{"formula": "PbSnSi₆", "sg": "P4̄2m, #111", "xc": "GFN1-xTB (tight binding)", "cell volume V (Z = 1) [Å³]": 201.5, "volume per atom [Å³]": 25.19}
{"formula": "Ni₂₀Y₆P₁₃", "sg": "P6̄, #174", "xc": "r2SCAN meta-GGA", "unit cell volume (39 atoms) [Å³]": 512.9}